Task: estimate the r²SCAN+rVV10 result for hexagonal Pb3Rb5Br12 (No. 189).
Answer: DOS at the Fermi level 0.41 per eV per atom

Task: estimate the r²SCAN result for the (100) surface of MnCo2Al3 (P4/mmm) (ending in half a plane of MnCo2 over 3 Al).
Answer: shift of the outer Mn atoms toward the vacuum, relative to the slab midplane 0.25 Å and shift of the outer Co atoms toward the vacuum, relative to the slab midplane 0.01 Å

Q: What does PBEsol give for rhombohedral ordered In0.25Al0.75As0.5Sb0.5 (No. 160) (P = 1.5 GPa)?
A: The frequency of the lowest Γ-point optical mode (negative values denote imaginary frequencies) is 37.48 cm^-1.

Task: estimate the r²SCAN result for monoclinic NbLuO4 (No. 13) (for T = 300 K).
Answer: median free path ℓ of the phonons that carry heat 25 nm, median vg of heat-carrying phonons 2.8 km s⁻¹ and median relaxation time τ of the heat carriers 7.5 ps

Task: estimate the r²SCAN+rVV10 result for triclinic C14H13CuN3OS (No. 2).
Answer: N 2p electron count per atom (filled states) 3.8, nitrogen 2p band centre (filled states only, valence band top at zero) -5.27 eV, H 1s electron count per atom (filled states) 0.7, hydrogen 1s band centre (filled states only, valence band top at zero) -6.37 eV, Cu 3d electron count per atom (filled states) 9.3 and copper 3d band centre (filled states only, valence band top at zero) -2.63 eV

Q: What does r²SCAN give for orthorhombic In2ZnAgBa (No. 44)?
A: The elastic constant C44 is 23.7 GPa, the elastic constant C55 is 21.2 GPa and the elastic constant C66 is 13.9 GPa.

Task: estimate the r²SCAN result for tetragonal Zn3RhMg4 (No. 123).
Answer: mean atomic volume 16.4 A^3/atom

Task: estimate the r²SCAN result for tetragonal Ga4Pd3Y (No. 123).
Answer: reflectance at 450 nm 51 %, reflectance at 550 nm 63 %, reflectance at 633 nm 70 % and reflectance at 650 nm 73 %

Task: estimate the r²SCAN+rVV10 result for monoclinic SrAs3 (No. 12).
Answer: elastic constant C11 84.6 GPa, elastic constant C12 30.2 GPa, elastic constant C13 31.6 GPa, elastic constant C22 101 GPa, elastic constant C23 11.6 GPa and elastic constant C33 82.0 GPa

Q: What does r²SCAN give for orthorhombic CuRhNiZr (No. 47)?
A: The absorption cross section per unit volume of a small sphere in water from 400 to 700 nm is 7.8 μm²/μm³ and the absorption cross section per unit volume of a small sphere in water from 700 to 1350 nm is 1.7 μm²/μm³.

Q: What does r²SCAN+rVV10 shifted to the HSE06 gap give for triclinic GaCuBrCl3 (No. 1)?
A: The static index of refraction (electronic only) is 1.84, the ε_inf is 3.38, the refractive index at 589 nm is 1.88, the static electronic birefringence is 0.047, the 589 nm birefringence is 0.054 and the Abbe value is 30.

Q: What does r²SCAN give for hexagonal Zn2CuBa2P3 (No. 194)?
A: The mean phonon frequency ⟨ω⟩ for Ba atoms is 91 cm^-1, the mean phonon frequency ⟨ω⟩ for Cu atoms is 130 cm^-1, the mean phonon frequency ⟨ω⟩ for Zn atoms is 127 cm^-1 and the mean phonon frequency ⟨ω⟩ for P atoms is 239 cm^-1.

Q: What does HSE06 give for the (100) monoclinic ordered Mn2Ga0.5Al2.5 surface (No. 12) (17.7 Å thick film)?
A: The calculated E_gap is 0.00 eV.

Q: What does an optimally tuned hybrid with spin-orbit coupling give for orthorhombic Au2BaGeSe4 (No. 23)?
A: The calculated E_gap is 1.32 eV.

Task: estimate the r²SCAN+rVV10 result for K2MnZr3S8 (R3m).
Answer: effective mass of electrons in the (001) plane 0.69 m₀ and electron effective mass along c 13 m₀

Task: estimate the PBEsol result for a lithium dopant on an indium site in rocksalt InAs (No. 225) (1 in every 16 substituted).
Answer: N(E) within ~0.4 eV of EF 0.544 states/eV per atom

Q: What does r²SCAN+rVV10 give for CmI3 (R-3)?
A: The mean atomic basin volume of curium from Bader analysis is 21.3 Å³ and the mean atoms-in-molecules (AIM) basin volume for I is 50.8 Å³.

Task: estimate the r²SCAN result for orthorhombic Ta3N5 (No. 63).
Answer: low-frequency dielectric constant 42.6

Task: estimate the r²SCAN result for tetragonal Zn3Cu12Ni (No. 123) (remark: metallic, and in good metals electrons carry most of the heat).
Answer: bulk modulus divided by modulus of rigidity 2.88, compressional wave velocity 5.02 km s⁻¹, shear wave velocity 2.45 km s⁻¹, Debye sound velocity vD 2.75 km s⁻¹, TD 361 K and amorphous limit of the lattice thermal conductivity 1.1 W m-1 K-1

Task: estimate the HSE06 result for the (112) tetragonal NiLa2O4 surface (No. 138) (top layer O, then half a layer of O, 2 Ni, 2 O and LaO, from the bulk band edges).
Answer: surface ionisation energy 4.99 eV

Q: What does r²SCAN give for Fe2Pd8Bi (C2/m)?
A: The DOS at the Fermi level is 0.53 per eV per atom.

Task: estimate the r²SCAN result for the (151) orthorhombic Pt3Ni2Mn surface (No. 65).
Answer: γ_surf 2.08 J/m²

Task: estimate the HSE06 result for the (010) surface of HfV2O6 (C2/m) (ending in HfV2O6 over HfV2O6, from the bulk band edges).
Answer: surface electron affinity χ 3.74 eV

Task: estimate the r²SCAN result for Nb2CS MAX phase (P63/mmc).
Answer: shear modulus 98 GPa and Young modulus 252 GPa